With MACE-MPA-0 (machine-learned potential), we obtain for MgNi2Si2 (No. 139) a formation energy from the elements of -0.42 eV atom⁻¹.
Calculations on Na2AsBr5 (No. 5) with r2SCAN+rVV10 yield a formation energy from the elements of -1.06 eV atom⁻¹.
Calculations on Cu2SnSiP4 (No. 82) with PBEsol yield a formation energy from the elements of -0.08 eV atom⁻¹.
With r2SCAN+rVV10, we obtain for TlAgBi2SnSe2S3 (No. 160) a formation energy from the elements of -0.42 eV atom⁻¹.
Calculations on Mg4HfPd15 (No. 123) with r2SCAN yield a formation energy from the elements of -0.55 eV atom⁻¹.
Calculations on LaCuOSe (lanthanum copper oxyselenide) (No. 129) with RPBE yield a formation energy from the elements of -1.91 eV atom⁻¹.
With MACE-MPA-0 (machine-learned potential), we obtain for Mn3V2PtC2 (No. 8) a formation energy from the elements of -0.28 eV atom⁻¹.
With PBEsol, we obtain for YAu2InAl (P4/nmm) a formation energy from the elements of -0.59 eV atom⁻¹.
Calculations on W5RuIr6 (Immm) with r2SCAN yield a formation energy from the elements of -0.27 eV atom⁻¹.
Calculations on Sr2Ag4Ga3Al (No. 115) with r2SCAN yield a formation energy from the elements of -0.30 eV atom⁻¹.
Calculations on TiS3 (titanium trisulphide) (No. 11) with PBE yield a formation energy from the elements of -0.98 eV atom⁻¹.
With r2SCAN, we obtain for LiLaNBr (No. 160) a formation energy from the elements of -1.67 eV atom⁻¹.
Calculations on Mn3Ni2 (P4/mmm) with r2SCAN yield a formation energy from the elements of -0.24 eV atom⁻¹.
Calculations on Al8NAs4Sb3 (No. 160) with PET-OMat-S (machine-learned potential) yield a formation energy from the elements of -0.24 eV atom⁻¹.
Calculations on LiCuF4 (P21/c) with r2SCAN yield a formation energy from the elements of -2.19 eV atom⁻¹.
Calculations on CoPtSe4 (No. 1) with r2SCAN+rVV10 yield a formation energy from the elements of -0.38 eV atom⁻¹.
Calculations on RhCu2Al4 (Cmmm) with LAK (remark: doubtful: it includes the strain energy of another functional's geometry) yield a formation energy from the elements of -0.48 eV atom⁻¹.
Calculations on Cu2SiS3 (No. 36) with B3LYP yield a formation energy from the elements of -0.58 eV atom⁻¹.
With r2SCAN, we obtain for CaGdPd4In2 (P-6m2) a formation energy from the elements of -0.78 eV atom⁻¹.
Calculations on InAl3P4 (I-42m) with WC (remark: doubtful: it includes the strain energy of another functional's geometry) yield a formation energy from the elements of -0.50 eV atom⁻¹.
With r2SCAN, we obtain for CaMgIn2 (Fm-3m) a formation energy from the elements of -0.38 eV atom⁻¹.
Calculations on LiPtBe4 (F-43m) with r2SCAN yield a formation energy from the elements of -0.45 eV atom⁻¹.
With PET-MAD-S 1.6 (machine-learned potential), we obtain for Sr5Ga5Pb (No. 187) a formation energy from the elements of -0.59 eV atom⁻¹.
With PBEsol, we obtain for AgAu3C4N4S4 (Pm) a formation energy from the elements of 0.40 eV atom⁻¹.
Calculations on Li2SnTeO6 (Pnn2) with r2SCAN+rVV10 yield a formation energy from the elements of -1.81 eV atom⁻¹.
Calculations on HfTaN (No. 156) with r2SCAN yield a formation energy from the elements of -1.20 eV atom⁻¹.
With SevenNet-0 (machine-learned potential), we obtain for RbSbO2 (No. 15) a formation energy from the elements of -1.55 eV atom⁻¹.
Calculations on V2MoS2Se4 (No. 156) with r2SCAN (remark: doubtful: it includes the strain energy of another functional's geometry) yield a formation energy from the elements of -0.87 eV atom⁻¹.
Calculations on RbCaCuCl4 (No. 11) with r2SCAN+rVV10 yield a formation energy from the elements of -2.03 eV atom⁻¹.
With r2SCAN, we obtain for Ca8PdSn2 (C2/m) a formation energy from the elements of -0.52 eV atom⁻¹.
With r2SCAN, we obtain for Gd3AsO3 (C2/m) a formation energy from the elements of -3.10 eV atom⁻¹.
With r2SCAN, we obtain for NiSc2N2 (No. 139) a formation energy from the elements of -1.61 eV atom⁻¹.